Computed values

Ti₂RuGa₂ in P4/mbm, Ru-99 Moessbauer spectrometry by r2SCAN meta-GGA → Ru isomer shift relative to Ru metal -0.32 mm/s, Ru quadrupole coupling constant 0.83 mm/s, electric field gradient Vzz at Ru 10.7 ×10²¹ V/m², ηQ(Ru) 0.00